1. Sn$_3$Te$_4$ (R-3m): r2SCAN+rVV10 exfoliation energy 21.5 meV/Å², exfoliation energy 48 meV/atom, layer states at Fermi level 0.40 per eV per atom, layer work function 4.97 eV, layer thickness between outermost nuclei 10.99 Å
2. amorphous Al$_{0.75}$Si$_{0.25}$O$_{0.65}$N$_{0.65}$: r2SCAN+rVV10 (remark: a learned potential made the glass) density 3.11 g/cm³
3. BrC$_2$CaYb (P-1): r2SCAN states at the Fermi level 0.47 per eV per atom
4. Sc3YN2 (P63/mmc), -2.4% biaxial strain in the (0001) plane: r2SCAN strain normal to the (0001) plane 0.825 %
5. FeB-type GeZr: r2SCAN energy of formation -0.9 eV per atom
6. Cu$_5$Ge (R32), +1.6% (0001) biaxial strain: SevenNet-0 (machine-learned potential) lowest optical phonon at the zone centre (negative if imaginary) 79.77 cm⁻¹
7. O$_2$Te (Pmc2$_1$), free carriers (electrons): r2SCAN + spin-orbit coupling Seebeck coefficient at 600 K (doping 1e+18 per cm³) -709 μV/K, Seebeck coefficient at 600 K (doping 1e+19 per cm³) -511 μV/K, Seebeck coefficient at 600 K (doping 1e+20 per cm³) -315 μV/K, Seebeck coefficient at 600 K (doping 1e+21 per cm³) -137 μV/K
8. Eu$_2$NaO$_3$ (Immm): r2SCAN calculated whole band gap of the insulating spin 4.59 eV
9. InNa$_2$(010) (C222$_1$), outermost layer 2 Na, subsurface 2 In: r2SCAN work function 2.5 eV
10. FeSb2 (Pnnm), (110) surface, ending in Sb over Sb and 2 Fe: r2SCAN surface energy 0.8 J/m²
11. PtTa$_2$Te$_6$ (C2/m): r2SCAN+rVV10 unscreened plasma energy of free electrons 1.95 eV, least unscreened plasma energy over polarisations 0.55 eV, lowest plasmon 18.22 eV, sunlight absorbed by an opaque piece 59 %, daylight through a 10 nm film 35 %, width of hyperbolic range 0.11 eV
12. LiS$_3$TeTl (Cmcm): r2SCAN permittivity at 633 nm (ε1) 16, permittivity at 633 nm (ε2) 6.9
13. Ca$_4$Pt$_2$Zn$_3$ (C2/m): r2SCAN bulk modulus 46 GPa
14. Co$_{15}$CrF$_{16}$O$_{24}$Te$_8$ (P1): r2SCAN+U bulk modulus 79 GPa
15. Na3AgS2 (Ibam): r2SCAN (remark: without LO-TO splitting) top optical phonon 313 cm⁻¹
16. amorphous SiO$_2$–K$_2$O (85.1 mol% SiO$_2$, 14.9 mol% K$_2$O): r2SCAN with HSE06's shift (remark: a learned potential made the glass) calculated Tauc gap 6.336 eV, refractive index at 633 nm 1.478